Formula	Space group	Theory	Result
Cu2TiTa3O11	Cc	r2SCAN+U	cell volume 818.7 Å³; number of formula units Z 4
tetragonal ZnCdTe2	P-4m2, No. 115	MACE-MPA-0 (machine-learned potential)	volume of the conventional unit cell 132.7 Å³; number of formula units Z 1
orthorhombic SnIn3Au2Cu2	Pmm2, No. 25	MACE-MPA-0 (machine-learned potential)	cell volume (8 atoms) 162.2 Å³
Ca2AuC	Cmcm	r²SCAN	unit cell volume (Z = 4) 337.4 Å³
trigonal PtNa2F6	P-3m1, No. 164	SCAN	unit-cell volume 107.8 Å³; number of formula units Z 1
monoclinic PtSn2HfS8	C2/m, No. 12	PBEsol	unit cell volume (Z = 2) 530.1 Å³
hexagonal NbTiN2	P-6m2, No. 187	r²SCAN	cell volume (Z = 1) 41.17 Å³
AuCu3-type Pd3Lu	-	BEEF-vdW	unit cell volume (Z = 1) 70.08 Å³
hexagonal GaN	P-6m2, No. 187	r²SCAN	volume of the conventional unit cell (Z = 1) 19.97 Å³
orthorhombic GaMg2PN4	Pmn21, No. 31	r²SCAN	unit-cell volume (16 atoms) 175.6 Å³
tetragonal Os2BaB2	I4/mmm, No. 139	r2SCAN+rVV10	unit cell volume (10 atoms) 181.7 Å³; volume per atom 18.17 Å³
tetragonal Au4Sc3Zr	I4mm, No. 107	MACE-MPA-0 (machine-learned potential)	unit cell volume 323.7 Å³; number of atoms in the cell 16; volume per atom 20.23 Å³
cubic RhEuP	P213, No. 198	PBE+U	cell volume V 252.4 Å³; number of formula units Z 4
SnC	P63mc	PBE	cell volume (16 atoms) 261.8 Å³
Ca2Pt2Ge	Fdd2	MACE-MPA-0 (machine-learned potential)	cell volume V 873.0 Å³; number of formula units Z 8
Ba2CeNpS6	P21/c	r2SCAN+rVV10	unit-cell volume 559.2 Å³; number of atoms in the cell 20